According to r2SCAN+rVV10, Cs8Au8RuI15Br8 (space group P1) (remark: the magnetic order is undecided) has a net magnetic moment of 3.88 μB per formula unit.
At the DFT (LDA) level, CeRh3 (space group Pm-3m) shows a net moment of 0.00 μB/formula unit.
According to r2SCAN+U+rVV10, CsFeO2 (space group I-42d) has a magnetic moment of 0.00 μB per formula unit.
At the rev-vdW-DF2 level, PdBrCl (space group P-1) shows a magnetic moment of 0.00 μB/formula unit.
At the PW91 level, TiTaV2O8 (space group P2/m) (remark: another spin order may be lower) shows a total spin moment of 2.99 μB per formula unit.
At the DFT-r2SCAN level, VSbO5 (space group P-1) shows a magnetic moment per formula unit of 0.00 μB.
At the DFT-r2SCAN level, Li15Cu8Sn6 (space group R-3m) shows a total magnetic moment of 0.00 μB per formula unit.
According to AM05, Pd3Ni5 (space group P4/mmm) has a total spin moment of 4.38 μB per formula unit.